Simulation summary

compound & symmetry & theory & remark & result \\
\hline
monoclinic ordered TiSe$_{0.5}$Te$_{1.5}$ & P2$_1$/m, no. 11 & optB88-vdW & - & conventional cell volume 330.2 Å³; number of atoms in the cell 12 \\
monoclinic ordered Sn$_{0.25}$Si$_{0.75}$ & C2/m, no. 12 & r2SCAN+rVV10 & - & conventional cell volume 371.9 Å³; number of atoms in the cell 16 \\
trigonal BaZnO$_2$ (barium zincate) & P3$_1$21, no. 152 & MACE-MPA-0 (machine-learned potential) & - & conventional cell volume 211.7 Å³; number of atoms in the cell 12; volume per atom 17.64 Å³ \\
orthorhombic Pd(IO$_3$)$_2$ (palladium iodate) & Pbca, no. 61 & revPBE & it relaxed far from the starting structure & conventional cell volume (Z = 4) 746.6 Å³ \\
tetragonal titanium nickel rhodium germanide TiNiRhGe & I$\bar{4}$m2, no. 119 & r2SCAN meta-GGA & - & conventional cell volume (Z = 2) 107.2 Å³ \\
orthorhombic intermetallic Hf$_5$Sc$_3$In & Fmm2, no. 42 & r2SCAN meta-GGA & - & conventional cell volume (Z = 4) 814.2 Å³; volume per atom 22.62 Å³ \\
orthorhombic ordered MoGe$_{0.5}$Si$_{1.5}$ & Amm2, no. 38 & DFT (PBEsol) & - & conventional cell volume (12 atoms) 163.8 Å³; volume per atom 13.65 Å³ \\
RhLi7 & Fm-3m & rSCAN & - & conventional cell volume 505.2 Å³; number of formula units Z 4 \\
monoclinic hafnium tantalum chromium carbide Hf$_2$Ta$_3$CrC$_6$ & Cm, no. 8 & DFT (PBE) & - & conventional cell volume (Z = 2) 272.2 Å³ \\
monoclinic barium strontium titanium oxide Ba$_3$Sr$_3$TiO$_8$ & C2/m, no. 12 & rigid-ion Morse (force field) & - & conventional cell volume (Z = 2) 567.2 Å³ \\
trigonal Al$_3$NP$_2$ & P3m1, no. 156 & r2SCAN meta-GGA & - & conventional cell volume (6 atoms) 101.1 Å³ \\
hexagonal intermetallic RuCuAl$_2$ & P6$_3$mc, no. 186 & HSE12s & - & conventional cell volume (Z = 2) 114.8 Å³; volume per atom 14.35 Å³ \\
ScGaN2 & P4/nmm & DFT (PBEsol) & - & conventional cell volume 83.23 Å³; number of formula units Z 2 \\
hexagonal intermetallic CeNi$_2$Al & P6$_3$/mmc, no. 194 & r2SCAN meta-GGA & - & conventional cell volume (Z = 2) 133.6 Å³; volume per atom 16.70 Å³ \\
Ga5As2Sb3 & R3m & HISS & - & conventional cell volume (hexagonal axes) 778.4 Å³; number of formula units Z 3 \\
cubic YMn2Co intermetallic & F-43m & r2SCAN meta-GGA & - & conventional cell volume (16 atoms) 276.0 Å³ \\
cubic intermetallic ZnPt & P2$_1$3, no. 198 & TPSS & - & conventional cell volume 116.0 Å³; number of atoms in the cell 8; volume per atom 14.50 Å³ \\
MgAl2 & P-3m1 & MEAM (force field) & - & conventional cell volume (3 atoms) 56.00 Å³ \\
hexagonal intermetallic LaNiZn$_4$ & P$\bar{6}$m2, no. 187 & r2SCAN meta-GGA & - & conventional cell volume (Z = 1) 101.9 Å³ \\
tetragonal LiAlTe$_2$ (lithium aluminum telluride) & P$\bar{4}$m2, no. 115 & r2SCAN+rVV10 & - & conventional cell volume (4 atoms) 117.4 Å³; volume per atom 29.34 Å³ \\
Zr10NiSnSb4 & I422 & r2SCAN meta-GGA & - & conventional cell volume 689.9 Å³; number of formula units Z 2 \\
monoclinic Ga$_3$AlSbAs$_3$ & Pm, no. 6 & MACE-MPA-0 (machine-learned potential) & - & conventional cell volume 200.5 Å³; number of formula units Z 1; volume per atom 25.06 Å³ \\
In3GaSb4 & P-43m & MACE-MPA-0+D3(BJ) (machine-learned potential) & - & conventional cell volume 265.1 Å³; number of formula units Z 1 \\
tetragonal Cd$_3$F$_2$Br$_4$ & I4/mmm, no. 139 & DFT (PBE) & - & conventional cell volume 568.2 Å³; number of atoms in the cell 18; volume per atom 31.57 Å³ \\
wurtzite AlAs & P63mc & SevenNet-l3i5 (machine-learned potential) & - & conventional cell volume (4 atoms) 94.18 Å³; volume per atom 23.55 Å³ \\
Cs2RbI3 & I4/mmm & DFT (PBEsol) & - & conventional cell volume 642.6 Å³; number of atoms in the cell 12 \\
orthorhombic strontium iridium germanide SrIr$_2$Ge$_2$ & Fmmm, no. 69 & MS-PBEl & - & conventional cell volume 382.2 Å³; number of formula units Z 4 \\
trigonal scandium gallium fluoride Sc$_2$GaF$_9$ & P$\bar{3}$m1, no. 164 & HSE06 hybrid DFT & - & conventional cell volume (12 atoms) 185.6 Å³ \\
orthorhombic MgCd$_4$SeTe$_4$ & Imm2, no. 44 & r2SCAN meta-GGA & - & conventional cell volume (20 atoms) 668.7 Å³ \\
monoclinic lanthanum iron oxide La$_8$Fe$_4$O$_{17}$ & C2, no. 5 & PBE+U & - & conventional cell volume (Z = 2) 814.3 Å³ \\
tetragonal La$_4$Ru$_4$SnGeSi$_2$ & I4mm, no. 107 & r2SCAN meta-GGA & - & conventional cell volume 544.0 Å³; number of formula units Z 2 \\
Tl2Cu2SnS4 & Ibam & r2SCAN meta-GGA & - & conventional cell volume (36 atoms) 828.4 Å³; volume per atom 23.01 Å³ \\